rhombohedral TiSeS (R3m); r2SCAN+rVV10; average net Bader charge per Ti atom 1.78 e; average net Bader charge per Se atom -0.81 e; average net Bader charge per S atom -0.97 e
Mg2GeSe4 (Pnma), Mn on Mg's site, site 4a at 0 0 0; HSE06 hybrid DFT; donor level (1+/0) above Ev 0.33 eV; donor level (1+/0) below Ec 2.10 eV
triclinic ZnP (P1̄); r2SCAN meta-GGA; mean Zn on-site force constant 98 N/m; mean P on-site force constant 169 N/m
tetragonal Cu₄As (I4/m), +2.4% [110] uniaxial strain; DFT (PBEsol); lowest Γ-point phonon frequency excluding acoustic modes (imaginary reported as negative) 115.1 cm^-1
orthorhombic Cu₂CdGeSe₂S₂ (Fmm2), Hᵢ center, growth conditions giving the lowest defect formation energy; r2SCAN with HSE06 band edges; formation energy (EF = Eg/2) 1.47 eV
orthorhombic Y₂Zn₅Ga (Cmcm); r2SCAN meta-GGA (remark: metallic, and in good metals electrons carry most of the heat); Pugh ratio (K/G) 1.86; longitudinal speed of sound 4.72 km/s; shear wave velocity 2.64 km/s; Debye sound velocity vD 2.94 km/s; Debye temperature TD 331 K; minimal lattice thermal conductivity (k_min) 0.80 W/(m K)
orthorhombic CdBeTe₂ (Pmc2₁), (100) surface, top layer CdTe, then BeTe, from the bulk band edges; HSE06 hybrid DFT; surface electron affinity 2.90 eV
tetragonal Hf₂TaFe₃ (P4/mmm); r2SCAN meta-GGA; average net Bader charge per Hf atom 1.26 e; average net Bader charge per Ta atom 0.82 e; average net Bader charge per Fe atom -1.12 e
rhombohedral ordered Mg₀.₂Zn₀.₈S₀.₈Se₀.₂ (R3m); TASK; electron band mass 0.25 m_e
tetragonal P₄O₆S₄ (I4̄c2); r2SCAN+D4; bulk modulus 9 GPa
PdF2-type magnesium fluoride, (221) surface; r2SCAN+rVV10; surface energy σ 0.99 J/m2
tetragonal DyFe₄Al₈ (I4/mmm); r2SCAN meta-GGA (remark: 4f moments left out); largest local moment 1.99 μ_B; μ_0M_s 0.43 T; modulus of the electron spin polarization P(EF) 46 %; E(lowest non-FM order) − E(FM) 5 meV per magnetic atom
orthorhombic CaMg₅Ag₂ (Immm); PET-OMat-S (machine-learned potential); G_VRH 17.30 GPa; modulus of elasticity (Hill average) 44.94 GPa; Poisson's ratio from the Hill-averaged bulk and shear moduli 0.299; speed of sound (longitudinal, polycrystalline) 4.232 km/s; S-wave velocity of the polycrystalline material 2.268 km/s; elastic-constant Debye temperature TD 264.1 K
monoclinic potassium phthalimide (P2₁/c); r2SCAN+rVV10; mh* (2° from a) 3.1 m_e; hole effective mass along the b axis 12 m_e; hole effective mass at 2° from the normal to the ab plane 48 m_e
tetragonal CuAuAl₂Te₄ (I4̄), conduction electrons; r2SCAN+SOC; (PF/τ)_max (300 K, abs(S) ≥ 100 μV/K) 1.3 ×10¹⁰ W/(m K² s); (PF/τ)_max (600 K, abs(S) ≥ 100 μV/K) 43 ×10¹⁰ W/(m K² s)
ScRuMoO6 (P-421m); r2SCAN meta-GGA; D_calc 5.57 g/cm³; decomposition energy ΔEd (compound minus competing phases) 67 meV per atom; crystal binding energy relative to isolated atoms 5.93 eV per atom; N(EF) 0.22 per eV per atom
SrSn5Te6 (C2/m); r2SCAN+rVV10; hole effective mass at 3° from the normal to the ab plane 0.081 m_e; hole effective mass along the b axis 0.13 m_e; mh* (3° from a) 0.21 m_e
cubic Co₂LiSi (Fm3̄m); DFT (PBEsol); calculated VBM–CBM gap 0.00 eV
monoclinic K₃VO₃S (P2₁/m), N_O center, crystallographic site 2e, x/a = 0.69, y/b = 0.25, z/c = 0.52; HSE06 hybrid DFT; acceptor level (0/1-) above Ev 1.76 eV; acceptor level (0/1-) below Ec 2.58 eV
KCmTe4 (P4/nbm); r2SCAN+rVV10; smallest tellurium–tellurium separation d_min 2.80 Å; nearest-neighbour distance d(Cm–Te) 3.24 Å; minimum potassium–tellurium bond distance d_min 3.61 Å
rhombohedral TaNb₆Ge (R3̄m); r2SCAN meta-GGA; Ta 5d projected DOS at the Fermi level (states/eV per Ta atom) 0.74; Nb 4d projected DOS at the Fermi level (states/eV per Nb atom) 0.74; Ge 4s projected DOS at the Fermi level (states/eV per Ge atom) 0.048; Ge 4p projected DOS at the Fermi level (states/eV per Ge atom) 0.24
monoclinic ordered Ga₀.₄Al₀.₆As (Cm); HSE06 hybrid DFT; volume 22.9 Å³/atom
P3̄m1 SnS₂(0001) on P4₂/nmc ZrO₂(101); r2SCAN+rVV10 with HSE06 band edges; band offset VBM(SnS₂) − VBM(ZrO₂) 0.419 eV; band offset CBM(SnS₂) − CBM(ZrO₂) -2.99 eV
CsBa2Ta3O10 (P4/mmm); r2SCAN+rVV10; elastic shear modulus 58 GPa; Young's modulus (Y) 146 GPa
monoclinic Mg₂Zn₂Al₃ (C2/m); r2SCAN meta-GGA; heat of formation -0.01 eV per atom
monoclinic MnFe₅ (Cm); r2SCAN+SOC; spin magnetization 2.72 T
monoclinic Ga₈Al₃ (C2/m); r2SCAN meta-GGA; elastic constant C11 74.0 GPa; elastic constant C12 68.9 GPa; elastic constant C13 58.0 GPa; elastic constant C22 63.7 GPa; elastic constant C23 61.3 GPa; elastic constant C33 77.8 GPa
orthorhombic ordered CsMg₀.₅Zn₀.₅P (Ibam); r2SCAN+rVV10; calculated VBM–CBM gap 1.06 eV
rhombohedral CdGa₄As₄Se (R3m); r2SCAN meta-GGA; high-frequency relative permittivity 10.9; lattice contribution to the static dielectric constant 2.47; index of refraction (n) 3.30; birefringence magnitude 0.036; sub-bandgap reflectance 0.286; electronic polarizability volume 43.6 Å³ per formula unit
Ca3Zn4Ga2 (C2/m); r2SCAN meta-GGA; Ca 3d projected DOS at the Fermi level (states/eV per Ca atom) 0.42; Zn 3d projected DOS at the Fermi level (states/eV per Zn atom) 0.008; Ga 4s projected DOS at the Fermi level (states/eV per Ga atom) 0.016; Ga 4p projected DOS at the Fermi level (states/eV per Ga atom) 0.60
hexagonal ErPtIn (P6̄2m); r2SCAN meta-GGA; elastic constant C11 165 GPa; elastic constant C12 99.6 GPa; elastic constant C13 97.9 GPa; elastic constant C33 126 GPa; elastic constant C44 53.9 GPa
trigonal SrMg₅Sb₄ (P3̄m1); r2SCAN+SOC (remark: The undoped crystal's own electrons and holes change the coefficient by 10 μV/K or more up to 10¹⁸ per cm³ at 600 K and up to 10¹⁹ at 900 K, and the second set's often at heavier doping and lower temperature too. Those values hang on the gap, and on giving electrons and holes the same relaxation time. r2SCAN usually makes a gap too narrow. HSE06 gives these bands a gap of 0.71 eV); ni(600 K) 7.5e+16 per cm³; ni(900 K) 1.3e+18 per cm³